First-principles data

With DFT (r2SCAN), we obtain for the tetragonal Fe7Al(001) surface (space group I4/mmm) (remark: on the Fe side of (001), next to Fe) a dissociation barrier of adsorbed N2 (r2SCAN) of 1.25 eV, a dissociative adsorption barrier of gas-phase N2 (r2SCAN) of 0.58 eV, a final-state energy for N2 dissociation onto adjacent sites (r2SCAN) of -2.23 eV and a r2SCAN transition-state energy for N2 dissociation of 0.578 eV.